Calculated properties

LAK run on LiBeP (space group #62) finished: density = 2.08 g/cm³ [experimental value: LiBeP (anti-PbFCl type, P4/nmm): density = 1.98 g/cm³]
r2SCAN run on Tm₂PdSi₃ (space group #191) finished: density = 7.82 g/cm³, energy above competing phases = -55 meV/atom, states at Fermi level = 0.32 per eV per atom
r²SCAN+rVV10 run on Co₂(CN₂)₃ (space group #12) finished: density = 3.76 g/cm³, energy above competing phases = 199 meV/atom, cohesive energy = 5.45 eV/atom
r²SCAN+U run on rubidium manganate (space group #12) finished: density = 3.69 g/cm³
r²SCAN+rVV10 run on BiMnCrTe₄ (space group #160) finished: density = 6.96 g/cm³, energy above competing phases = 52 meV/atom, cohesive energy = 3.19 eV/atom, states at Fermi level = 0.11 per eV per atom
r²SCAN+rVV10 run on Cu₄TeS₃ (space group #164) finished: density = 5.37 g/cm³, energy above competing phases = 38 meV/atom, cohesive energy = 3.73 eV/atom, states at Fermi level = 0.52 per eV per atom
r²SCAN+rVV10 run on W2Be10C7 (space group P-3m1) finished: density = 6.27 g/cm³, cohesive energy = 5.93 eV/atom, states at Fermi level = 0.097 per eV per atom
r2SCAN run on RbPb₂Br₅ (space group #140) finished: density = 5.59 g/cm³, energy above competing phases = -13 meV/atom, cohesive energy = 2.96 eV/atom
r²SCAN+rVV10 run on Na₃InCl₆ (space group #163) finished: density = 2.65 g/cm³, energy above competing phases = -5 meV/atom, cohesive energy = 3.27 eV/atom
r²SCAN+U run on CuVF7 (space group C2/m) finished: density = 3.91 g/cm³
r2SCAN run on Ba₂HgSb₂ (space group #36) finished: density = 6.23 g/cm³, cohesive energy = 2.95 eV/atom
r²SCAN+rVV10 run on niobium pentabromide (space group #2) finished: density = 4.45 g/cm³, energy above competing phases = -106 meV/atom, cohesive energy = 3.37 eV/atom [experimental value: NbBr5 (phase not stated): density = 4.36 g/cm³]
r2SCAN run on CsBiTa₂O₇ (space group #25) finished: density = 7.71 g/cm³, cohesive energy = 6.12 eV/atom
r2SCAN run on CaPtPb (space group #189) finished: density = 10.54 g/cm³, energy above competing phases = -34 meV/atom, cohesive energy = 4.33 eV/atom, states at Fermi level = 0.52 per eV per atom
r2SCAN run on Hg2GeSe2S2 (space group C2) finished: density = 6.44 g/cm³, energy above competing phases = 30 meV/atom, cohesive energy = 2.54 eV/atom
r2SCAN run on Ti₃VSn₂ (space group #187) finished: density = 6.59 g/cm³, cohesive energy = 4.51 eV/atom, states at Fermi level = 0.43 per eV per atom
r2SCAN run on Hf₉Ta₃Re₂ (space group #194) finished: density = 14.49 g/cm³, energy above competing phases = 74 meV/atom, cohesive energy = 6.97 eV/atom, states at Fermi level = 0.93 per eV per atom
r²SCAN+U run on Li₅MnO₆ (space group #147) finished: density = 2.94 g/cm³, energy above competing phases = 214 meV/atom
r2SCAN run on LaPt₂Sn₂ (space group #129) finished: density = 11.19 g/cm³, energy above competing phases = 15 meV/atom, cohesive energy = 5.34 eV/atom, states at Fermi level = 0.53 per eV per atom
r²SCAN+rVV10 run on Mn3Ti2V3O12 (space group P1) finished: density = 4.88 g/cm³, energy above competing phases = 47 meV/atom, cohesive energy = 6.14 eV/atom
r2SCAN run on potassium hexafluororuthenate(V) (space group #166) finished: density = 3.54 g/cm³, energy above competing phases = -162 meV/atom
r2SCAN run on BaMg₂Au₄ (space group #139) finished: density = 10.69 g/cm³, energy above competing phases = 64 meV/atom, cohesive energy = 3.37 eV/atom, states at Fermi level = 0.30 per eV per atom
r²SCAN+rVV10 run on SrBiO₂Br (space group #65) finished: density = 6.45 g/cm³, energy above competing phases = 23 meV/atom, cohesive energy = 4.50 eV/atom
r2SCAN run on CeGa₂ (space group #191) finished: density = 6.83 g/cm³, energy above competing phases = 11 meV/atom, cohesive energy = 3.94 eV/atom
r2SCAN run on NaSbF6 (space group R-3) finished: density = 3.54 g/cm³, energy above competing phases = -193 meV/atom, cohesive energy = 3.84 eV/atom
r2SCAN run on MoReGa5Ge (space group Cmmm) finished: density = 7.77 g/cm³, energy above competing phases = 91 meV/atom, cohesive energy = 3.97 eV/atom, states at Fermi level = 0.44 per eV per atom
r²SCAN+U run on Sr2NiTeO6 (space group I4/m) finished: density = 6.12 g/cm³, energy above competing phases = -42 meV/atom [experimental value: Sr2NiTeO6 (monoclinic distorted perovskite, C2/m): density = 6.15 g/cm³ (X-ray density, X-ray diffraction)]
r²SCAN+D4 run on W2O4NCl (space group Pm) finished: density = 6.38 g/cm³, energy above competing phases = 115 meV/atom
r²SCAN+rVV10 run on YBeBr (space group P-3m1) finished: density = 4.26 g/cm³, energy above competing phases = 22 meV/atom, cohesive energy = 4.27 eV/atom, states at Fermi level = 0.57 per eV per atom
r2SCAN run on Be₄ReN₅ (space group #9) finished: density = 5.65 g/cm³, energy above competing phases = 37 meV/atom, cohesive energy = 5.46 eV/atom
r2SCAN run on Ta₂V₃Ga (space group #63) finished: density = 10.84 g/cm³, energy above competing phases = 30 meV/atom, cohesive energy = 5.66 eV/atom, states at Fermi level = 0.77 per eV per atom
r²SCAN+rVV10 run on rhenium tetrachloride (space group #13) finished: density = 4.45 g/cm³, cohesive energy = 3.53 eV/atom